Calculated properties

We ran r²SCAN on Ta2O5 (C2/m) and found that its energy above the hull (EAH) is 152 meV atom⁻¹, its E_coh per atom is 7.24 eV/atom, its mass density is 5.98 g cm⁻³ and its formation energy E_f calculated with spin–orbit coupling (SOC) is -2.934 eV/atom. As measured, Ta2O5 (phase not stated) has a density of 8.02 g/cm³. As measured, Ta2O5 (rhombic) has a cohesive energy of 7.1745 eV per atom (0 K). As measured, Ta2O5 (β) has a formation enthalpy of -489 kcal/mol (powder, 298.15 K, combustion bomb calorimetry). When Rb3TlPu2Se6 (C2/m) is calculated with r²SCAN+rVV10, the energy above the hull (EAH) is 29 meV atom⁻¹, the E_coh per atom is 3.83 eV/atom, the mass density is 6.14 g cm⁻³ and the formation energy E_f calculated with spin–orbit coupling (SOC) is -1.457 eV/atom. When PdSnS (P213) is calculated with r²SCAN, the energy above the hull (EAH) is 0.0 meV atom⁻¹, the E_coh per atom is 3.98 eV/atom, the mass density is 7.26 g cm⁻³ and the formation energy E_f calculated with spin–orbit coupling (SOC) is -0.534 eV/atom. When Cu3MgCo4O12 (Im-3) is calculated with r²SCAN+U (remark: One compound that might be among its lowest competing phases, Cu5Co19O32 (structure by analogy, space group R3m, with 56 atoms in its primitive cell), went uncalculated, so the energy above the hull may be too low), the energy above the hull (EAH) is 97 meV atom⁻¹. When LiTl2CmCl6 (P-1) is calculated with r²SCAN+rVV10, the energy above the hull (EAH) is 42 meV atom⁻¹, the E_coh per atom is 3.79 eV/atom, the mass density is 5.42 g cm⁻³, the total magnetization is 0.00 μB per formula unit and the formation energy E_f calculated with spin–orbit coupling (SOC) is -1.905 eV/atom. When Ba5Sn2Sb6 (Pbam) is calculated with r²SCAN+rVV10, the energy above the hull (EAH) is 0.0 meV atom⁻¹, the E_coh per atom is 3.67 eV/atom, the mass density is 5.49 g cm⁻³ and the formation energy E_f calculated with spin–orbit coupling (SOC) is -0.993 eV/atom. We ran r²SCAN on Rb3KRu2O8 (P-3m1) and found that its energy above the hull (EAH) is 8 meV atom⁻¹, its E_coh per atom is 4.22 eV/atom and its mass density is 3.80 g cm⁻³. We ran r²SCAN on Ca2MnAs2 (Cmc21) and found that its energy above the hull (EAH) is 0.0 meV atom⁻¹, its E_coh per atom is 3.80 eV/atom and its mass density is 3.87 g cm⁻³. We ran r²SCAN+rVV10 on Mg6Bi3Sb (Cmc21) and found that its energy above the hull (EAH) is 51 meV atom⁻¹, its E_coh per atom is 2.44 eV/atom, its mass density is 5.06 g cm⁻³ and its formation energy E_f calculated with spin–orbit coupling (SOC) is -0.285 eV/atom. We ran r²SCAN+rVV10 on Ba2ZrSe2S2 (I4/mmm) and found that its energy above the hull (EAH) is 0.0 meV atom⁻¹, its E_coh per atom is 5.36 eV/atom and its mass density is 4.82 g cm⁻³. We ran r²SCAN+U on Rb2CuClF3 (Aea2) and found that its energy above the hull (EAH) is 38 meV atom⁻¹ and its mass density is 3.76 g cm⁻³. We ran r²SCAN+U on LaY3Ti4O12 (Pm) and found that its energy above the hull (EAH) is 10 meV atom⁻¹ and its mass density is 5.51 g cm⁻³.